{"compound": "rhombohedral Ga3Al4P6N", "space_group": "R3m, rhombohedral", "method": "r²SCAN", "conventional cell volume (hexagonal axes, Z = 3) [Å³]": 803.2, "volume per atom [Å³]": 19.12}
{"compound": "trigonal BaPBiO6", "space_group": "P312, trigonal", "method": "HSE06", "unit cell volume [Å³]": 130.2, "number of atoms in the cell": 9, "volume per atom [Å³]": 14.46}
{"compound": "orthorhombic YWO4", "space_group": "Cmmm, orthorhombic", "method": "r²SCAN", "conventional cell volume [Å³]": 156.2, "number of formula units Z": 2, "volume per atom [Å³]": 13.02}
{"compound": "tetragonal MgGaAlSe4", "space_group": "I-4, tetragonal", "method": "r²SCAN", "unit cell volume (14 atoms) [Å³]": 358.7, "volume per atom [Å³]": 25.62}